Simulation summary

## rhombohedral Ga2ZrI6 [R-3, no. 148]
r2SCAN+rVV10 results
E_exf per unit area: 12.5 meV/Å^2
energy of exfoliation: 71 meV/atom
IE (monolayer): 5.43 eV

## hexagonal PtRhTe3 [P63mc, no. 186]
r2SCAN+rVV10 results
E_exf per unit area: 40.3 meV/Å^2
exfoliation energy excluding the vdW contribution: 17.0 meV/Å^2